First-principles data

compound  symmetry  functional  remark  result
Hf1 Ni3 P4 Pd1 Ti2  Pm  HSE06  -  conventional cell volume (11 atoms) 154.7 Å³
stibiocolumbite (NbSbO$_{4}$)  -  r²SCAN  -  volume of the unit cell 326.6 Å³; number of formula units Z 4
Pa2Mo2O11  R-3m  r²SCAN  -  volume of the conventional unit cell (hexagonal axes, 45 atoms) 949.9 Å³
2MC-Sb$_{5}$O$_{7}$I  -  revPBE  it relaxed far from the starting structure  unit cell volume 1320 Å³; number of formula units Z 4
In2 Mo6 Se7  R3  r²SCAN  -  unit cell volume (hexagonal axes) 958.0 Å³; number of formula units Z 3
K1 S1 Tl1  P3m1  HSE06  -  conventional cell volume (Z = 1) 98.65 Å³
TaW7  Im-3m  PBEsol  -  volume of the unit cell 254.0 Å³; number of formula units Z 2; volume per atom 15.88 Å³
Ba2 Be1 N2  C2/m  r²SCAN  -  cell volume V (Z = 4) 396.0 Å³